{"formula": "Ni2Co2O5", "sg": "C2/m, #12", "xc": "r2SCAN+U", "unit-cell volume [Å³]": 168.3, "number of atoms in the cell": 18}
{"formula": "TlGaP2", "sg": "I-42d, #122", "xc": "HSE06", "volume of the conventional unit cell [Å³]": 376.0, "number of atoms in the cell": 16, "volume per atom [Å³]": 23.50}
{"formula": "Mg3BeTe4", "sg": "P-43m, #215", "xc": "PBEsol", "unit cell volume (8 atoms) [Å³]": 241.8}
{"formula": "Lu2GeTe", "sg": "I-42d, #122", "xc": "r2SCAN+D3(BJ)", "cell volume (Z = 4) [Å³]": 559.4}
{"formula": "ReMoO6", "sg": "P4/nmm", "xc": "MACE-MPA-0 (machine-learned potential)", "conventional cell volume (16 atoms) [Å³]": 225.8, "volume per atom [Å³]": 14.12}
{"formula": "ordered Ge0.25Si0.75", "sg": "I-42d, #122", "xc": "HSE06", "cell volume V (16 atoms) [Å³]": 331.7}
{"formula": "CaOsBH", "sg": "P4/nmm, #129", "xc": "r2SCAN", "volume of the conventional unit cell (8 atoms) [Å³]": 119.8}
{"formula": "PbAs2S2Te2", "sg": "R3m, #160", "xc": "LDA", "volume of the unit cell (hexagonal axes, 21 atoms) [Å³]": 504.0}